Formula  Space group  Method  Remark  Result
rhombohedral NdAl3(BO3)4  -  r2SCAN meta-GGA  4f levels left out  calculated a_V (lowest direct gap) -2.44 eV; bulk modulus B 191 GPa
Cr3Ti3Nb2O16 (chromium titanium niobium oxide)  P1, #1  r²SCAN+U  -  calculated a_V (lowest direct gap) 5.71 eV; normalized volume derivative of the magnetic moment, (V/M)(dM/dV) 0.14; bulk modulus B 119 GPa
Mg2GaO2(BO3)  Pbam, #55  r2SCAN meta-GGA  -  calculated a_V (lowest direct gap) -8.52 eV; bulk modulus B 173 GPa
Mn2HfSe6 (manganese hafnium selenide)  C2/m, #12  r²SCAN+rVV10  -  calculated a_V (lowest direct gap) 0.42 eV; normalized volume derivative of the magnetic moment, (V/M)(dM/dV) 0.31; bulk modulus B 27.5 GPa
C4H14ClErO9  C2/c, #15  r²SCAN+rVV10  4f levels left out  calculated a_V (lowest direct gap) -0.13 eV; bulk modulus B 30.4 GPa
FeAuO3 (iron gold oxide)  C2/m, #12  r²SCAN+U  -  calculated a_V (lowest direct gap) -1.54 eV; normalized volume derivative of the magnetic moment, (V/M)(dM/dV) 0.04; bulk modulus B 110 GPa
Ba3Sb2O  Pbam, #55  r²SCAN+rVV10  -  calculated a_V (lowest direct gap) -1.35 eV; bulk modulus B 35.1 GPa